Calculated properties

We ran PBE on NbVOCl5 [Cc] and found that its cell volume V (32 atoms) is 808.6 Å³.
When Ca4F4SSe [C2/m] is calculated with PBEsol, the conventional cell volume is 349.2 Å³, the number of formula units Z is 2 and the volume per atom is 17.46 Å³.
We ran r²SCAN+rVV10 on CsTiOF3 [P-62m] and found that its unit cell volume is 297.7 Å³, its number of atoms in the cell is 18 and its volume per atom is 16.54 Å³.
We ran r2SCAN on beta-Li3O4P and found that its conventional cell volume (16 atoms) is 153.3 Å³.
When NiS [Fm-3m] is calculated with PBEsol, the unit-cell volume (8 atoms) is 101.0 Å³ and the volume per atom is 12.63 Å³.
When Cl2CsLi [P4/nmm] is calculated with r2SCAN, the unit-cell volume (8 atoms) is 227.1 Å³.
We ran r²SCAN+U on Zn4FeScO7 [R3m] and found that its unit cell volume (hexagonal axes, 39 atoms) is 453.6 Å³ and its volume per atom is 11.63 Å³.
We ran r²SCAN+D4 on Al4Ba [I4/mmm] and found that its volume of the unit cell (10 atoms) is 233.3 Å³ and its volume per atom is 23.33 Å³.
When CSi2 [C2/m] is calculated with PET-OMat-S (machine-learned potential), the unit cell volume (Z = 4) is 161.1 Å³ and the volume per atom is 13.43 Å³.
When Au2EuMg2 [I4/mmm] is calculated with MACE-MPA-0 (machine-learned potential), the unit-cell volume (10 atoms) is 234.8 Å³ and the volume per atom is 23.48 Å³.
When BiLaRb2S3Te [Pm] is calculated with PBEsol, the cell volume V (Z = 1) is 250.9 Å³.
When O2-LiCoO2 [P63mc] is calculated with MACE-MPA-0 (machine-learned potential), the cell volume V (Z = 2) is 68.38 Å³.
We ran PET-OMat-S (machine-learned potential) on In2O3 [Fdd2] and found that its unit cell volume (Z = 8) is 511.7 Å³.
We ran r²SCAN+rVV10 on As2CaCu4 [R-3m] and found that its conventional cell volume (hexagonal axes) is 328.0 Å³, its number of atoms in the cell is 21 and its volume per atom is 15.62 Å³.
We ran HSE06 on SrCrO4 [P21/c] and found that its cell volume (Z = 4) is 348.5 Å³ and its volume per atom is 14.52 Å³.
We ran r2SCAN on K3W4O12 [Im-3m] and found that its conventional cell volume is 471.6 Å³ and its number of formula units Z is 2.
When NaN3 [C2/m] is calculated with vdW-DF3-opt1, the cell volume V is 109.7 Å³ and the number of atoms in the cell is 8.
When Cd2PbSe3 [P-3m1] is calculated with PET-MAD-S 1.6 (machine-learned potential), the cell volume V is 149.8 Å³ and the number of formula units Z is 1.
We ran r²SCAN+D3(BJ) on Se2Te2TiZr [P3m1] and found that its unit cell volume (6 atoms) is 158.9 Å³.
When AlIn2Ga3N6 [Cm] is calculated with PBE, the cell volume V is 310.1 Å³ and the number of formula units Z is 2.
We ran r2SCAN on AlN3Nd2 [C2/c] and found that its unit cell volume is 699.8 Å³, its number of formula units Z is 8 and its volume per atom is 14.58 Å³.
When MoSi8TiZr2 [P2] is calculated with PBEsol, the unit-cell volume is 178.1 Å³ and the number of formula units Z is 1.
We ran HSE06 on I4K3Rb [Cmmm] and found that its unit cell volume is 754.5 Å³ and its number of atoms in the cell is 16.
When Mn5RbSe8 [C2/m] is calculated with r2SCAN, the unit cell volume is 635.3 Å³, the number of formula units Z is 2 and the volume per atom is 22.69 Å³.